[r2SCAN+U] Mn2SiO4 (Pnma, orthorhombic), T = 300 K: median speed (heat carriers along the worst direction) = 2.4 km/s, median lifetime (heat carriers along the worst direction) = 8.4 ps